Calculated properties

Within GGA-PBEsol, Pd3MgTe4 [No. 164] is found to have a B0 of 88 GPa.

Al8AuRh2 [No. 12] was studied in r²SCAN, where its B0 equals 134 GPa.

Hg3MgS2Te2 [No. 6] was studied in GGA-PBEsol, where its B0 equals 46 GPa.

Al2Pd8Sb [No. 12] was studied in r²SCAN, where its B0 equals 144 GPa.